formula, symmetry, functional, result
Cs4ZnAs2 (cesium zinc arsenide), R-3m, r²SCAN+rVV10, "cell volume V (hexagonal axes, 21 atoms) 930.9 Å³; volume per atom 44.33 Å³"
SrAl2Si2 (strontium aluminum silicide), P-3m1, PBEsol, cell volume V 110.4 Å³; number of atoms in the cell 5
TiVO4, I-4m2, PBE, cell volume V 136.2 Å³; number of atoms in the cell 12
Al3In4N2As5, R3m, r2SCAN, cell volume V (hexagonal axes) 928.0 Å³; number of atoms in the cell 42; volume per atom 22.09 Å³
HgSe (mercury selenide), Cmc21, vdW-DF3-opt1, cell volume V (Z = 4) 231.7 Å³
ZnMgSSe, Cm, PBEsol, cell volume V 183.7 Å³; number of formula units Z 2
SrAl2As2 (strontium aluminum arsenide), R-3m, LDA, cell volume V (hexagonal axes) 359.0 Å³; number of formula units Z 3; volume per atom 23.93 Å³
LaCuS2, Pmma, MACE-MPA-0 (machine-learned potential), cell volume V (Z = 2) 200.7 Å³; volume per atom 25.09 Å³
intermetallic Ba3Ca, Pm-3m, PBE, cell volume V 235.1 Å³; number of formula units Z 1
intermetallic Nb3Ag5, P-1, r2SCAN, cell volume V 1405 Å³; number of formula units Z 10
Zn6S4SeTe, P3m1, PBEsol, cell volume V (12 atoms) 252.7 Å³
Zr5Mg2C3N3, R3m, r2SCAN, cell volume V (hexagonal axes) 519.1 Å³; number of formula units Z 3